Calculated properties

Compound	Symmetry	Functional	Result
Au1 Ga1 S1 Se1	No. 24	PBE	unit cell volume 381.0 Å³; number of formula units Z 4; volume per atom 23.81 Å³
Si3 Sn1	No. 156	PBEsol	unit cell volume 93.16 Å³; number of atoms in the cell 4
SnSi3Ge4	Cm	PBE	unit cell volume (16 atoms) 382.5 Å³; volume per atom 23.90 Å³
C1 N1 Nb1 W1	No. 25	LDA	unit cell volume (8 atoms) 82.62 Å³
Ag4 Ba1 La1	No. 216	PBEsol	unit cell volume (Z = 4) 557.8 Å³
B2 Ga3 N1 P4	No. 160	PET-OMat-S+D3(BJ) (machine-learned potential)	unit cell volume (hexagonal axes, Z = 3) 444.1 Å³
Au1 S2 Y1	No. 156	PBE	unit cell volume 98.70 Å³; number of formula units Z 1
Ba1 C1 F2 Mg1 O3	No. 176	r2SCAN+D4	unit cell volume 197.5 Å³; number of formula units Z 2
P1 Si1 Te2 Ti2	No. 115	r2SCAN+D3(BJ)	unit cell volume (Z = 1) 119.6 Å³; volume per atom 19.93 Å³
Ba2NiZnAs2	P-6m2	PBEsol	unit cell volume (6 atoms) 147.0 Å³
Al4 Ga1 Pt1	No. 123	r2SCAN	unit cell volume 105.9 Å³; number of atoms in the cell 6; volume per atom 17.64 Å³
BaPt2Cu4	I4/mmm	PBEsol	unit cell volume 221.6 Å³; number of atoms in the cell 14
Ge4 Se1 Sn1 Te4	No. 139	PET-MAD-S 1.6 (machine-learned potential)	unit cell volume 537.1 Å³; number of formula units Z 2
Sb3 Sc1 Te6	No. 12	r2SCAN+rVV10	unit cell volume 1298 Å³; number of atoms in the cell 40
BaSeS	Cc	r2SCAN	unit cell volume 382.2 Å³; number of atoms in the cell 12
Pb1 Pd3 S4	No. 47	LDA	unit cell volume (8 atoms) 162.8 Å³
B1 Cs3 S3	No. 176	PBEsol	unit cell volume (Z = 2) 691.8 Å³; volume per atom 49.42 Å³
Ba1 O3 P1	No. 12	MACE-MPA-0 (machine-learned potential)	unit cell volume (20 atoms) 281.4 Å³; volume per atom 14.07 Å³
Sr2TeCl2	P-3m1	rVV10	unit cell volume (Z = 1) 160.8 Å³
MgIr2Ga	P4/mmm	PBEsol	unit cell volume 55.81 Å³; number of atoms in the cell 4
Al4 Co1 Cu2	No. 123	HSE06	unit cell volume 95.68 Å³; number of formula units Z 1
L12 Pt3In	-	PET-OMAD-S (machine-learned potential)	unit cell volume 63.59 Å³; number of formula units Z 1
Ge1 Ni1 Pt1 Si1	No. 31	PBE	unit cell volume (Z = 2) 118.4 Å³
Zr5Pb3Sb	P63/mcm	r2SCAN	unit cell volume 416.2 Å³; number of atoms in the cell 18
GeSi7	I-42m	GFN1-xTB (tight binding)	unit cell volume 356.6 Å³; number of atoms in the cell 16; volume per atom 22.29 Å³
Au1 Cu1 In1	No. 216	PBE	unit cell volume 252.3 Å³; number of atoms in the cell 12; volume per atom 21.02 Å³
CeCmZr2O7	No. 74	r2SCAN+U	unit cell volume 615.1 Å³; number of atoms in the cell 44; volume per atom 13.98 Å³
Hf1 O10 V2 W1	No. 75	r2SCAN	unit cell volume (14 atoms) 188.1 Å³
Ca3 Mg1 O8 Sn2	No. 15	r2SCAN	unit cell volume (56 atoms) 737.0 Å³
Er1 Ru2 Sc1	No. 123	PBEsol	unit cell volume (4 atoms) 68.04 Å³
Sn2Si7Ge	Cm	PET-OMAD-S (machine-learned potential)	unit cell volume 455.0 Å³; number of atoms in the cell 20; volume per atom 22.75 Å³
Cr1 Cu1 F6 Rb1	No. 5	r2SCAN	unit cell volume 537.5 Å³; number of formula units Z 4